PBEsol run on MnBiSbO6 (P312) (remark: doubtful) finished: volume of the unit cell (9 atoms) = 106.6 Å³, volume per atom = 11.84 Å³
PBEsol run on ordered PbS0.5Se0.5 (R-3m) finished: volume of the unit cell (hexagonal axes, 12 atoms) = 330.5 Å³
r2SCAN run on Ti2GaN (P4/nmm) finished: volume of the unit cell = 103.7 Å³, number of formula units Z = 2
PBEsol run on iridium ditelluride (IrTe2) (C2/m) finished: volume of the unit cell = 424.5 Å³, number of formula units Z = 6
r2SCAN run on Pr2CdO2 (I4/mmm) finished: volume of the unit cell (10 atoms) = 220.0 Å³
r2SCAN run on Mn2Be6Si (P-3m1) finished: volume of the unit cell = 159.7 Å³, number of formula units Z = 2, volume per atom = 8.870 Å³
optB86b-vdW run on C15 LaIr2 finished: volume of the unit cell = 454.6 Å³, number of formula units Z = 8
r2SCAN run on chromium monoxide (CrO) (P4_2/mmc) (remark: not the ground state) finished: volume of the unit cell (4 atoms) = 46.74 Å³